We ran r2SCAN on orthorhombic LuOs2Al10 (Cmcm) and found that its interband ε2 (0.5 eV) is 40, its interband ε2 (0.75 eV) is 28, its interband ε2 (1 eV) is 32, its interband ε2 (1.25 eV) is 30, its interband ε2 (1.5 eV) is 25 and its interband ε2 (2 eV) is 29.